GeSb<sub>2</sub>STe<sub>3</sub> (R3m, No. 160) was studied in LDA, where its cell volume (hexagonal axes) equals 576.9 Å³, its number of atoms in the cell equals 21 and its volume per atom equals 27.47 Å³.
Within PBE, alpha-Ti (P6<sub>3</sub>/mmc, No. 194) is found to have a cell volume (2 atoms) of 34.74 Å³.